FeNi2Zn [No. 47]; DFT (r2SCAN); site moments (Fe) 3.07 μB; site moments (Ni) 0.60 μB; site moments (Zn) -0.03 μB
Cs2RbNpCl6 [No. 14]; r²SCAN+rVV10; site moments (Np) 3.68 μB
TiMnFeSb [No. 216]; DFT (r2SCAN); site moments (Ti) -1.09 μB; site moments (Mn) 3.29 μB; site moments (Fe) 2.55 μB
CoPdAl2 [P4/mmm]; DFT (r2SCAN); site moments (Co) 1.22 μB; site moments (Pd) 0.07 μB
Co4PdPt4 [I4/mmm]; DFT (r2SCAN); site moments (Co) 2.15 μB; site moments (Pd) 0.22 μB; site moments (Pt) 0.31 μB
ScCr2Al4 [No. 139]; DFT (r2SCAN); site moments (Sc) 0.07 μB
MgRuPtSn [Pmmm]; DFT (r2SCAN); site moments (Ru) 0.11 μB
Y6ReO12 [No. 148]; DFT (r2SCAN); site moments (Re) 0.46 μB
Zr2Ta3Fe [No. 194]; DFT (r2SCAN); site moments (Zr) -0.14 μB; site moments (Ta) -0.14 μB; site moments (Fe) 1.56 μB
Hf4MnRu3 [No. 47]; DFT (r2SCAN); site moments (Mn) 0.17 μB
Sr6GaN [No. 12]; r²SCAN+rVV10; site moments (Ga) 0.19 μB; site moments (N) 0.03 μB
FeCo2Pt [I-4m2]; DFT (r2SCAN); site moments (Fe) 3.13 μB; site moments (Pt) 0.37 μB
MgCrTi(PO4)3 [No. 161]; r²SCAN+U; site moments (Cr) 2.38 μB
BaSrBiMgO6 [No. 216]; DFT (r2SCAN); site moments (O) 0.17 μB
Ba2CaAl [No. 44]; DFT (r2SCAN); site moments (Al) -0.05 μB
RbEu(NH2)3 [C2/c]; DFT (r2SCAN); site moments (Eu) 6.69 μB
CuNiPuO6 [No. 102]; r²SCAN+U; site moments (Cu) -0.93 μB; site moments (Ni) 1.49 μB; site moments (Pu) 1.48 μB
CoPdSi [No. 129]; DFT (r2SCAN); site moments (Co) 0.34 μB
cubic spinel CoFe2O4; r²SCAN+U; site moments (Co) -2.44 μB; site moments (Fe) 4.00 μB; site moments (O) 0.26 μB
NbMn3Rh4 [No. 123]; DFT (r2SCAN); site moments (Nb) -0.10 μB; site moments (Rh) 0.58 μB
CeHg2 [P6/mmm]; DFT (r2SCAN); site moments (Ce) 1.24 μB
FeNi4Pt [No. 65]; DFT (r2SCAN); site moments (Fe) 3.28 μB; site moments (Pt) 0.40 μB
CaNi4Cu [P-6m2]; DFT (r2SCAN); site moments (Ca) -0.04 μB; site moments (Cu) 0.03 μB
RbBiCuCl6 [No. 5]; r²SCAN+rVV10; site moments (Cu) 0.60 μB